Simulation summary

1. AgMgPdF₆ (space group C2/c): DFT (r2SCAN) total magnetic moment per atom 0.0 μB per atom
2. V₂Mn₃Al (space group P-3m1): DFT (r2SCAN) shear modulus G 86 GPa, Young's modulus 201 GPa
3. ThRuInH2 (space group P63/mmc), (10-13) surface: DFT (PBEsol) E_surf 1.2 J m-2
4. C₁₅H₁₂BrN₃O (space group P-1): r2SCAN+rVV10 energy above the ground-state hull 286 meV atom⁻¹, crystal binding energy relative to isolated atoms 5.09 eV/atom, density 1.76 g/cm3
5. Cd2TeSe (space group R3m), holes: r2SCAN + spin-orbit coupling (remark: The undoped crystal's own electrons and holes change the coefficient by 10 μV/K or more up to 10¹⁸ per cm³ at 600 K and up to 10¹⁹ at 900 K, and the second set's often at heavier doping and lower temperature too. Those values, of which some even have their sign reversed, hang on the gap, and on giving electrons and holes the same relaxation time. r2SCAN usually makes a gap too narrow. HSE06 gives these bands a gap of 0.77 eV) thermoelectric power at 300 K and a carrier density of 1e+18 cm⁻³ 383 uV/K, thermoelectric power at 300 K and a carrier density of 1e+19 cm⁻³ 201 uV/K, thermoelectric power at 300 K and a carrier density of 1e+20 cm⁻³ 81 uV/K, thermoelectric power at 300 K and a carrier density of 1e+21 cm⁻³ 26 uV/K
6. Cu₃NbSeS₃ (space group R3m): DFT (r2SCAN) formation energy per atom -0.7 eV/atom
7. Rb₂NbCl₃F (space group Immm): DFT (r2SCAN) formation energy per atom -1.9 eV/atom
8. largely disordered Y₃Pt gate on a-ZrO₂: r2SCAN with HSE06 band edges (remark: a learned potential made the glass; doubtful) hole injection barrier 4.441 eV
9. CaPbO₂S (space group P4mm): SevenNet-l3i5 (machine-learned potential) (remark: without LO-TO splitting) highest-frequency Γ mode without LO–TO splitting 446 cm-1
10. ScFeRu₂C (space group P4/mmm): DFT (r2SCAN) unscreened intraband plasma energy 2.88 eV, unscreened plasma energy (minimum over polarisation directions) 2.39 eV, ħω of the lowest plasmon 15.01 eV, solar absorptance of an opaque sample 47 %, visible transmittance T_vis at a film thickness of 10 nm 18 %, spectral width of the indefinite-permittivity range 0.00 eV
11. Ag₃TeSe₃Br (space group R3m), substitutional P impurity at the Se site, 1-in-12 replacement: DFT (PBEsol) (remark: doubtful: the cell isn't fully relaxed) net spin magnetization integrated over the cell 0.738 μ_B, maximum atom-resolved spin moment 0.180 μ_B
12. Cu₂Al₂Te₃Se (space group C2), substitutional N impurity at the Se site, in the growth environment that most promotes this defect: r2SCAN+rVV10 with HSE06 band edges formation energy for EF in the middle of the band gap 1.96 eV
13. defect chalcopyrite cadmium gallium selenide: r2SCAN+rVV10 and r2SCAN average longitudinal optical (LO) phonon energy 26 meV
14. CuTa₄Te₄Se₄ (space group F-43m): DFT (r2SCAN) λ at the reflectance dip 500 nm, reflectance at the dip 23 %
15. Ca₂BiCrO₆ (space group Cmc2₁): r2SCAN+U hole effective mass along a 7.0 m0, c-axis hole effective mass 11 m0
16. Ti2MoSn (space group Cmcm): DFT (r2SCAN) DOS at the Fermi level (SOC included) 0.34 per eV per atom